formula, symmetry, system, method, remark, result
rock-salt LaBi, -, -, r2SCAN, -, magnetization M 0.00 μB/atom
orthorhombic K₈As₂Te, Immm, -, r²SCAN+rVV10, -, first-neighbor distance r(K–As) 3.37 angstrom; NN K–K separation 3.40 angstrom; first-neighbor distance r(K–Te) 3.52 angstrom
K2AgSb, Cmcm, "-2.25% uniaxial strain along [100], other dimensions held", HSE06, -, computed energy band gap 1.67 eV
orthorhombic Ca₆BiSb₃, Cmc2₁, -, r²SCAN+rVV10, -, computed minimum direct band gap with spin-orbit coupling 0.89 eV
spodiosite-type Ca₂(AsO₄)Cl, -, -, r2SCAN, -, bulk modulus B 64 GPa
monoclinic PmP₂O₆Br, P2₁, -, r²SCAN+rVV10, -, volumetric mass density 4.01 g/cm^3; formation energy with respect to competing phases 33 meV per atom
MgO(100) on TiO₂(100) [P4₂/mnm], -, -, r²SCAN+rVV10 with HSE06 band edges, -, valence-band offset (MgO minus TiO₂) -0.551 eV; conduction-band offset (MgO minus TiO₂) 2.77 eV
orthorhombic AgGaAl₁₄, Amm2, -, r2SCAN, -, 44 component of the elastic stiffness tensor in Voigt notation 36.4 GPa; 55 component of the elastic stiffness tensor in Voigt notation 26.9 GPa; 66 component of the elastic stiffness tensor in Voigt notation 28.1 GPa
Ca2ZnBiN, P4/mmm, -, r2SCAN, -, Ca phonon band center 188 1/cm; Zn phonon band center 121 1/cm; Bi phonon band center 78 1/cm; N phonon band center 344 1/cm
bilayer TiCl₃ (space group 151), -, -, r²SCAN+rVV10, this method failed a lab check: normal stiffness, normal stiffness K_n 46.6 GPa/nm
orthorhombic La₂AgMnSe₅, Cmcm, -, r2SCAN, -, bulk resistivity times mean free path along the axis where the product is largest 131 ×10⁻¹⁶ Ω m²; transport spin polarisation 60 %
triclinic BaV₈O₂₁, P-1, potassium substituting for barium, r²SCAN with HSE06 band edges, -, unpaired electron number in the q = +1 state 0.00; unpaired electron number in the q = 0 state 1; unpaired electron number in the q = -1 state 0.00